Task: estimate the GGA-PBE result for potassium sodium gold oxide (KNa2AuO2) [#58].
Answer: volume of the unit cell 226.3 Å³ and number of atoms in the cell 12

Q: What does GGA-PBEsol give for In4SiGeO2 [C2]?
A: The cell volume V is 341.0 Å³ and the number of formula units Z is 2.